Crystal	Symmetry	Theory	Result
Nb$_{14}$WGe	Cmmm	DFT-r2SCAN	electric field gradient V$_{zz}$ at W 23.4 ×10²¹ V/m²; η of the EFG at W 0.06; electric field gradient V$_{zz}$ at Ge 3.70 ×10²¹ V/m²; η of the EFG at Ge 0.53; Ge quadrupolar coupling constant C$_{Q}$ (absolute value) 17.6 MHz; position of the highest-frequency peak in the germanium NQR spectrum 2.86 MHz
MgMnWO$_{6}$	P4$_{2}$nm	r2SCAN+U	electric field gradient V$_{zz}$ at Mg 0.39 ×10²¹ V/m²; η of the EFG at Mg 0.87; Mg quadrupolar coupling constant C$_{Q}$ (absolute value) 1.89 MHz; position of the highest-frequency peak in the magnesium NQR spectrum 0.512 MHz; electric field gradient V$_{zz}$ at Mn 1.22 ×10²¹ V/m²; η of the EFG at Mn 0.40